Pt8Ba2P [No. 38] by r²SCAN => barium 5d density of states at the Fermi energy per eV per barium atom 0.12, platinum 5d density of states at the Fermi energy per eV per platinum atom 0.38, phosphorus 3p density of states at the Fermi energy per eV per phosphorus atom 0.21
Au2AgY [No. 59] by r²SCAN => yttrium 4d density of states at the Fermi energy per eV per yttrium atom 0.77, silver 4d density of states at the Fermi energy per eV per silver atom 0.029, gold 5d density of states at the Fermi energy per eV per gold atom 0.053
Sc4NiRu2Sn [R-3m] by r²SCAN => scandium 3d density of states at the Fermi energy per eV per scandium atom 0.30, nickel 3d density of states at the Fermi energy per eV per nickel atom 0.35, ruthenium 4d density of states at the Fermi energy per eV per ruthenium atom 0.40, tin 5s density of states at the Fermi energy per eV per tin atom 0.046, tin 5p density of states at the Fermi energy per eV per tin atom 0.22
InPt2EuSi [No. 129] by r²SCAN => europium 5d density of states at the Fermi energy per eV per europium atom 0.57, europium 4f density of states at the Fermi energy per eV per europium atom 1.07, platinum 5d density of states at the Fermi energy per eV per platinum atom 0.32, indium 5s density of states at the Fermi energy per eV per indium atom 0.065, indium 5p density of states at the Fermi energy per eV per indium atom 0.57, silicon 3p density of states at the Fermi energy per eV per silicon atom 0.43
Mn3WZr2 [No. 166] by r²SCAN => zirconium 4d density of states at the Fermi energy per eV per zirconium atom 0.37, tungsten 5d density of states at the Fermi energy per eV per tungsten atom 0.38, manganese 3d density of states at the Fermi energy per eV per manganese atom 0.63
Mg2Ca6O [No. 225] by r²SCAN => calcium 3d density of states at the Fermi energy per eV per calcium atom 0.88, oxygen 2p density of states at the Fermi energy per eV per oxygen atom 0.023
La2Rh4GaSn3 [P-4m2] by r²SCAN => lanthanum 5d density of states at the Fermi energy per eV per lanthanum atom 0.90, lanthanum 4f density of states at the Fermi energy per eV per lanthanum atom 0.097, rhodium 4d density of states at the Fermi energy per eV per rhodium atom 0.54, gallium 4s density of states at the Fermi energy per eV per gallium atom 0.045, gallium 4p density of states at the Fermi energy per eV per gallium atom 0.62, tin 5s density of states at the Fermi energy per eV per tin atom 0.045
ScPdGa [P63/mmc] by r²SCAN => scandium 3d density of states at the Fermi energy per eV per scandium atom 0.51, palladium 4d density of states at the Fermi energy per eV per palladium atom 0.18, gallium 4s density of states at the Fermi energy per eV per gallium atom 0.023, gallium 4p density of states at the Fermi energy per eV per gallium atom 0.41